First-principles data

Task: estimate the hybrid DFT (HSE06) result for trigonal strontium tantalum sulfide SrTa$_2$S$_6$ (P-31m).
Answer: unit cell volume (Z = 1) 224.3 Å³

Task: estimate the DFT (PBEsol) result for tetragonal Al$_3$TiRh$_4$ intermetallic (P4/mmm).
Answer: unit-cell volume (Z = 1) 107.9 Å³ and volume per atom 13.49 Å³

Task: estimate the DFT (r2SCAN) result for orthorhombic lutetium tantalum oxide Lu$_3$TaO$_7$ (Cmcm).
Answer: unit-cell volume (Z = 4) 550.9 Å³

Q: What does DFT (r2SCAN) give for tetragonal TiIr$_3$ intermetallic (I4/mmm)?
A: The unit cell volume (8 atoms) is 114.8 Å³.

Q: What does DFT (PBE) give for rhombohedral titanium tin oxide TiSn$_3$O$_8$ (R-3)?
A: The conventional cell volume (hexagonal axes) is 405.6 Å³, the number of formula units Z is 3 and the volume per atom is 11.27 Å³.

Q: What does SevenNet-0 (machine-learned potential) give for rhombohedral Al$_2$PAs (R3m)?
A: The unit cell volume (hexagonal axes) is 265.4 Å³ and the number of formula units Z is 3.

Task: estimate the DFT (PBE) result for trigonal MgSb$_2$O$_6$ (P-31m).
Answer: conventional cell volume (Z = 1) 109.7 Å³

Task: estimate the DFT (r2SCAN) result for tetragonal AlBF$_4$ (I-42m) (remark: doubtful: two programs disagree under PBEsol).
Answer: unit-cell volume 190.7 Å³ and number of atoms in the cell 12

Task: estimate the AM05 result for triclinic K$_2$Sb$_2$STe$_2$Se (P1).
Answer: cell volume 293.4 Å³ and number of formula units Z 1

Task: estimate the DFT (PBEsol) result for monoclinic rubidium molybdenum oxide Rb$_2$MoO$_4$ (C2/m).
Answer: unit cell volume 555.9 Å³ and number of atoms in the cell 28

Task: estimate the DFT (PBEsol) result for W2CrMoO12 (Imm2).
Answer: unit cell volume (32 atoms) 436.3 Å³

Task: estimate the SevenNet-0 (machine-learned potential) result for tetragonal Sr$_2$Zn$_7$Al intermetallic (P-4m2).
Answer: volume of the unit cell 207.5 Å³ and number of atoms in the cell 10

Task: estimate the DFT (r2SCAN) result for CeCu2Pb2 (I4/mmm).
Answer: cell volume V 230.2 Å³ and number of formula units Z 2

Task: estimate the DFT (r2SCAN) result for In4Ga2P3As3 (Cm).
Answer: unit-cell volume (24 atoms) 602.3 Å³

Task: estimate the PET-MAD-S 1.6 (machine-learned potential) result for Ba2Ti2N3F3 (Cm).
Answer: cell volume 289.3 Å³ and number of atoms in the cell 20

Task: estimate the r²SCAN+D3(BJ) result for rhombohedral tin telluride SnTe$_2$ (R-3m).
Answer: volume of the unit cell (hexagonal axes, 18 atoms) 566.9 Å³ and volume per atom 31.49 Å³